| compound | symmetry | functional | result |
|---|---|---|---|
| La4AgZn | P4/mmm, no. 123 | r2SCAN | unit cell volume (6 atoms) 185.6 Å³; volume per atom 30.93 Å³ |
| La2SiCl2 | C2/m, no. 12 | r²SCAN+rVV10 | unit cell volume 579.0 Å³; number of formula units Z 4 |
| Zn3In | Cmcm, no. 63 | PET-OMat-S (machine-learned potential) | unit cell volume 302.4 Å³; number of formula units Z 4 |
| BiScSe2Te | R3m, no. 160 | LDA | unit cell volume (hexagonal axes, Z = 3) 399.3 Å³; volume per atom 26.62 Å³ |
| rhodium germanide | Cmcm, no. 63 | r2SCAN | unit cell volume (Z = 4) 131.7 Å³; volume per atom 16.46 Å³ |
| Na2MgSiS4 | I-4 | r²SCAN+rVV10 | unit cell volume (16 atoms) 360.8 Å³; volume per atom 22.55 Å³ |
| PbCdSn2S4 | Imma | PBEsol | unit cell volume (Z = 4) 743.8 Å³ |
| PbTaSe2 | P-6m2, no. 187 | r²SCAN+rVV10 | unit cell volume (4 atoms) 91.60 Å³ |